First-principles data

formula	symmetry	theory	result
Pd<sub>9</sub>SrGe<sub>2</sub>	I4<sub>1</sub>/amd, no. 141	r2SCAN meta-GGA	volume of the conventional unit cell (48 atoms) 802.6 Å³
Rb2MgCdF6	Fm-3m	PET-MAD-S 1.6 (machine-learned potential)	volume of the unit cell 602.1 Å³; number of formula units Z 4; volume per atom 15.05 Å³
W2NbC2Si	Cm	r²SCAN+D3(BJ)	unit cell volume 148.4 Å³; number of atoms in the cell 12
Ti<sub>2</sub>Pr<sub>2</sub>O<sub>7</sub>	Fd-3m, no. 227	r2SCAN meta-GGA	unit cell volume 1118 Å³; number of atoms in the cell 88
In26RuN27	F-43m	HSE06 hybrid DFT	cell volume V 3329 Å³; number of atoms in the cell 216
SnZnSe	P3m1, no. 156	DFT (PBEsol)	volume of the unit cell 65.34 Å³; number of atoms in the cell 3
Y<sub>3</sub>CeN<sub>4</sub>	Cmmm, no. 65	r2SCAN meta-GGA	unit-cell volume (Z = 2) 241.3 Å³
Lu3AuO6	C2/m	r2SCAN meta-GGA	volume of the conventional unit cell 271.4 Å³; number of formula units Z 2; volume per atom 13.57 Å³
ZrS<sub>2</sub>	P4<sub>2</sub>/nmc, no. 137	DFT-LDA	volume of the unit cell (Z = 2) 117.4 Å³; volume per atom 19.57 Å³
NbO	I-4m2, no. 119	BEEF-vdW	unit-cell volume 51.74 Å³; number of formula units Z 2
GeF2	Pnma	DFT (PBE)	volume of the conventional unit cell (Z = 4) 203.0 Å³; volume per atom 16.92 Å³
In<sub>5</sub>P<sub>2</sub>As<sub>2</sub>Sb	I-4m2, no. 119	PET-OMAD-S (machine-learned potential)	unit cell volume (20 atoms) 564.7 Å³
In<sub>4</sub>Rb<sub>2</sub>IClBr<sub>4</sub>	Cmmm, no. 65	PET-MAD-S 1.6 (machine-learned potential)	unit cell volume 928.2 Å³; number of formula units Z 2
Ba<sub>6</sub>As<sub>3</sub>Br<sub>2</sub>Cl	P-3m1, no. 164	r²SCAN+rVV10	unit-cell volume 447.8 Å³; number of formula units Z 1
SbNbO<sub>4</sub>	I4<sub>1</sub>/a, no. 88	SevenNet-0 (machine-learned potential)	cell volume V 318.9 Å³; number of formula units Z 4
MoZr<sub>5</sub>	C2/m, no. 12	r2SCAN meta-GGA	unit-cell volume 262.0 Å³; number of atoms in the cell 12
Cs2PbBr4	C2/m	DFT (PBEsol)	conventional cell volume 539.8 Å³; number of formula units Z 2
TaW	Cmmm	PET-OMat-S (machine-learned potential)	unit-cell volume (4 atoms) 68.29 Å³
AlInSrO<sub>4</sub>	P2<sub>1</sub>2<sub>1</sub>2<sub>1</sub>, no. 19	r²SCAN+rVV10	cell volume V (Z = 4) 365.1 Å³
Cd<sub>2</sub>Eu<sub>2</sub>KSb<sub>3</sub>	Pnma, no. 62	r²SCAN+rVV10	volume of the unit cell 963.8 Å³; number of formula units Z 4; volume per atom 30.12 Å³
zinc-blende CuCl	-	revTPSS	unit-cell volume (8 atoms) 154.0 Å³; volume per atom 19.25 Å³
Tc<sub>12</sub>NaBr<sub>25</sub>	P-1, no. 2	r²SCAN+rVV10	cell volume (38 atoms) 1078 Å³
In<sub>3</sub>PtRh<sub>2</sub>	P-3m1, no. 164	r2SCAN meta-GGA	cell volume 202.4 Å³; number of atoms in the cell 12
RuLa<sub>3</sub>Mg	Pm-3m, no. 221	r2SCAN meta-GGA	unit cell volume (Z = 1) 169.3 Å³